O9 Pr2 Y4 [Cm, no. 8] / r²SCAN / conventional cell volume (30 atoms) 438.6 Å³ / volume per atom 14.62 Å³
Ag16 Re1 S16 Sn7 Te8 [Fmm2, no. 42] / r2SCAN+rVV10 / conventional cell volume (Z = 4) 5073 Å³
Cd1 Hg2 Se1 Te2 [Cmc2₁, no. 36] / PET-OMAD-S+D3(BJ) (machine-learned potential) / conventional cell volume (24 atoms) 748.6 Å³ / volume per atom 31.19 Å³
Ba2 O6 Pb1 Sn1 [P4/mmm, no. 123] / MACE-MPA-0 (machine-learned potential) / conventional cell volume (10 atoms) 155.5 Å³
Hf1 S2 [P6₃mc, no. 186] / SevenNet-l3i5+D3(BJ) (machine-learned potential) / conventional cell volume (6 atoms) 131.5 Å³
Sm3Ru2Ga3 [Cmcm] / r²SCAN / conventional cell volume (Z = 4) 670.7 Å³
Ge5 S2 Se2 Te1 [Cm, no. 8] / PBEsol / conventional cell volume 437.3 Å³ / number of atoms in the cell 20 / volume per atom 21.86 Å³
Al2 Ba3 Si3 Zn1 [P6̄2m, no. 189] / r²SCAN / conventional cell volume (9 atoms) 248.1 Å³
Ba1 O3 Re1 [P6₃/mmc, no. 194] / r²SCAN / conventional cell volume 276.8 Å³ / number of formula units Z 4
Bi1 Sb1 Se2 Te1 [R3m, no. 160] / LDA / conventional cell volume (hexagonal axes, Z = 3) 422.5 Å³ / volume per atom 28.17 Å³
Al1 Lu1 O6 Sc2 [P6̄m2, no. 187] / PET-OMat-S (machine-learned potential) / conventional cell volume (10 atoms) 121.9 Å³ / volume per atom 12.19 Å³
Ba1 H1 Lu1 Te2 [P4/mmm, no. 123] / HSE06 / conventional cell volume 150.2 Å³ / number of formula units Z 1 / volume per atom 30.04 Å³